Calculated properties

- NaP (sodium monophosphide) in P2_12_12_1, selenium substitutional on phosphorus, 4a position with (x, y, z) = (0.15, 0.18, 0.12): DFT-HSE06 (remark: further charges may be stable) (+/0) CTL above the VBM 0.76 eV, donor ionization energy (+/0) 0.79 eV, acceptor ionization energy (0/-) 1.05 eV, (0/-) CTL below the CBM 0.50 eV, (-/3-) CTL above the VBM 1.47 eV, (-/3-) CTL below the CBM 0.08 eV
- PdZnIn4(101) slab in P4/mmm, 7.4 Å thick layer: EV93 work function Φ 3.5 eV